At the DFT-HSE06 level, Rb$_2$KZnF$_6$ in I4/m, tetragonal shows a theoretical minimum direct band gap of 0.96 eV.

According to DFT-HSE06, Sr$_2$RhPaO$_6$ in Fm$\bar{3}$m, cubic has a theoretical minimum direct band gap of 3.96 eV, a theoretical E$_g$^SOC of 3.87 eV and a theoretical smallest direct gap including spin–orbit coupling (SOC) of 3.89 eV.

According to DFT-HSE06, W$_2$SeS$_3$ in P6$_3$/mmc, hexagonal has a theoretical minimum direct band gap of 2.00 eV.

According to DFT-HSE06, Bi$_4$CdS$_7$ in Cm, monoclinic has a theoretical minimum direct band gap of 1.74 eV, a theoretical E$_g$^SOC of 0.91 eV and a theoretical smallest direct gap including spin–orbit coupling (SOC) of 0.95 eV.

At the GW (G0W0 from r2SCAN) level, BaZn$_3$ScGaO$_7$ in P6$_3$mc, hexagonal shows a theoretical minimum direct band gap of 4.73 eV, a Z factor at the valence band edge of 0.77, a renormalisation factor Z at the conduction-band minimum of 0.83, a theoretical E$_g$^SOC of 4.73 eV and a theoretical smallest direct gap including spin–orbit coupling (SOC) of 4.73 eV.

According to DFT-HSE06, NaCeO(AsO$_4$) in C2/c, monoclinic has a theoretical minimum direct band gap of 4.05 eV, a theoretical E$_g$^SOC of 3.94 eV and a theoretical smallest direct gap including spin–orbit coupling (SOC) of 3.94 eV.

At the DFT-HSE06 level, Sn$_2$ClF$_3$ in P2$_1$3, cubic shows a theoretical minimum direct band gap of 4.56 eV, a theoretical E$_g$^SOC of 4.50 eV and a theoretical smallest direct gap including spin–orbit coupling (SOC) of 4.50 eV.

According to DFT-HSE06, RbLiRuF$_6$ in P312, trigonal has a theoretical minimum direct band gap of 2.56 eV.

According to DFT-HSE06, RbAu2As in Cmcm has a theoretical minimum direct band gap of 1.69 eV, a theoretical E$_g$^SOC of 1.42 eV and a theoretical smallest direct gap including spin–orbit coupling (SOC) of 1.70 eV.

According to DFT-HSE06, MnSO$_3$·3H$_2$O in P2$_1$2$_1$2$_1$, orthorhombic has a theoretical minimum direct band gap of 6.07 eV.

According to r2SCAN+rVV10, C$_8$H$_{10}$Cl$_2$O$_2$Ru in P$\bar{1}$, triclinic has a theoretical minimum direct band gap of 2.36 eV.

At the DFT-HSE06 level, β-quartz beryllium fluoride shows a theoretical minimum direct band gap of 10.50 eV and a theoretical E$_g$^SOC of 10.43 eV.